Simulation summary

CuSiU (#194) by r2SCAN => cell volume (6 atoms) 114.4 Å³
Au2SbSn (#166) by r2SCAN => unit cell volume (hexagonal axes, 12 atoms) 276.9 Å³
rhombohedral elemental antimony (#166) by SevenNet-0 (machine-learned potential) => conventional cell volume (hexagonal axes, 6 atoms) 192.5 Å³, volume per atom 32.08 Å³
K2SiO3 (Cmc21) by PBEsol => unit-cell volume (Z = 4) 399.8 Å³
PdRuTe4 (#14) by r²SCAN+rVV10 => unit-cell volume (12 atoms) 278.8 Å³, volume per atom 23.23 Å³
TiPtGe2 (Pmc21) by PBEsol => unit cell volume (8 atoms) 130.5 Å³
zinc blende magnesium telluride by PBEsol => unit cell volume 267.0 Å³, number of formula units Z 4
Sn2Te5 (#12) by r2SCAN => cell volume V (Z = 2) 472.6 Å³
Ba2O2TeZn (#123) by r2SCAN => conventional cell volume 133.4 Å³, number of atoms in the cell 6
Co2ILiO6 (#146) by CHGNet 0.3.0 (machine-learned potential) (remark: doubtful: the cells may differ in a second way, such as a distortion that only some of them made, so their differences needn't come from the stated change) => volume of the unit cell (hexagonal axes) 312.2 Å³, number of formula units Z 3
C12H12CdI2N2 (#15) by r²SCAN+rVV10 => unit cell volume 1419 Å³, number of atoms in the cell 116
AlCa4Sn6Zn (#1) by PBEsol => unit-cell volume 307.8 Å³, number of formula units Z 1, volume per atom 25.65 Å³
Cd2PtO4 (Cmmm) by r2SCAN => volume of the unit cell (14 atoms) 199.5 Å³
Li12Mo6O23Se (P1) by HSE06 => unit cell volume 589.7 Å³, number of formula units Z 1
In2CuMnS4 (Amm2) by PBEsol => conventional cell volume 349.3 Å³, number of atoms in the cell 16
CoMoF6 (R-3) by HSE06 (remark: not the ground state) => unit cell volume (hexagonal axes, Z = 3) 351.8 Å³, volume per atom 14.66 Å³
AlGa2P3 (#119) by PET-OMat-S (machine-learned potential) => unit cell volume (12 atoms) 250.5 Å³
Hf5ZrN8 (I-4) by PET-OMat-S (machine-learned potential) => conventional cell volume 436.7 Å³, number of formula units Z 2, volume per atom 15.60 Å³
Al5Au2Mg3 (#15) by r2SCAN => volume of the conventional unit cell 1485 Å³, number of atoms in the cell 80
Ag2NiY3 (#123) by r2SCAN => volume of the unit cell 133.2 Å³, number of atoms in the cell 6
Cs2Na2SeTe (#99) by r2SCAN => conventional cell volume (6 atoms) 222.8 Å³
BaMnS5Sc2 (#58) by r2SCAN => volume of the conventional unit cell (Z = 4) 806.8 Å³
ZrTiN2O (Cc) by PBE => cell volume V (Z = 4) 235.8 Å³
AlGePt (#216) by r2SCAN => volume of the unit cell 208.1 Å³, number of atoms in the cell 12, volume per atom 17.34 Å³